Simulation summary

When simple cubic antimony is calculated with r2SCAN, the volume of the conventional unit cell (1 atom) is 29.62 Å³.

We ran r2SCAN on MgS (magnesium sulfide) [Pnma] and found that its volume of the conventional unit cell (16 atoms) is 370.4 Å³.

When FeAu₄Zn₃ [P4/mmm] is calculated with PBEsol, the volume of the conventional unit cell is 120.9 Å³ and the number of formula units Z is 1.

When Pb₃ZrTi₂O₉ [Cm] is calculated with r2SCAN, the volume of the conventional unit cell (Z = 2) is 404.1 Å³ and the volume per atom is 13.47 Å³.

When Mn4SnC2As [P-6m2] is calculated with LDA (remark: not the ground state), the volume of the conventional unit cell (8 atoms) is 88.73 Å³.

We ran PBE on CuNbO₃ [C2/m] and found that its volume of the conventional unit cell (20 atoms) is 313.0 Å³.

We ran HSE06 on CdAlBr₅ [Immm] and found that its volume of the conventional unit cell (14 atoms) is 426.4 Å³.

When FeCu3Sb4Te4 [Pm] is calculated with HSE06 (remark: not the ground state), the volume of the conventional unit cell is 349.1 Å³ and the number of formula units Z is 1.

We ran LDA on Cd₂ZnBr₆ [P-3m1] and found that its volume of the conventional unit cell (9 atoms) is 232.3 Å³ and its volume per atom is 25.82 Å³.

When h-ScRuSi is calculated with r2SCAN, the volume of the conventional unit cell is 138.1 Å³ and the number of atoms in the cell is 9.

We ran PBE on VMnP [P4/nmm] and found that its volume of the conventional unit cell (Z = 2) is 72.67 Å³.

We ran MACE-MPA-0 (machine-learned potential) on AgCuIn₂Se₃S [P1] and found that its volume of the conventional unit cell is 209.8 Å³ and its number of formula units Z is 1.